First-principles data

1. SrAu12Al6 (R-3m): r2SCAN interband ε2 (0.5 eV) 164, interband ε2 (0.75 eV) 93, interband ε2 (1 eV) 56, interband ε2 (1.25 eV) 35, interband ε2 (1.5 eV) 26, interband ε2 (2 eV) 14